- BaO8Sb5 in P4/m: DFT (r2SCAN) conventional cell volume (Z = 1) 237.6 Å³
- hcp Ho: rVV10 conventional cell volume 62.62 Å³, number of atoms in the cell 2, volume per atom 31.31 Å³
- GeO6TeZn in P312: DFT (r2SCAN) conventional cell volume (9 atoms) 97.02 Å³, volume per atom 10.78 Å³
- AgCuIn4Sb2Se4 in C222: PET-MAD-S 1.6 (machine-learned potential) conventional cell volume 695.0 Å³, number of atoms in the cell 24
- BiGaN4Sc2 in C2/m: PET-OMAD-S (machine-learned potential) conventional cell volume (16 atoms) 194.5 Å³
- Cu3GeLa2 in Pmm2: DFT (r2SCAN) conventional cell volume (Z = 1) 129.4 Å³
- AsIrTe in P2_13: r²SCAN+rVV10 conventional cell volume (Z = 4) 236.5 Å³, volume per atom 19.71 Å³
- LiMg2HgIn2 in Pmma: DFT (r2SCAN) conventional cell volume (12 atoms) 251.9 Å³
- AuBi6Ga3In2 in P3m1: DFT (LDA) conventional cell volume 388.8 Å³, number of atoms in the cell 12
- Bi2WO6 in Pca21: DFT (r2SCAN) conventional cell volume 499.3 Å³, number of formula units Z 4
- Al3As3InP in P3m1: DFT (PBEsol) conventional cell volume 187.9 Å³, number of formula units Z 1
- B2HfO6Pb in R-3: DFT (r2SCAN) conventional cell volume (hexagonal axes) 369.0 Å³, number of formula units Z 3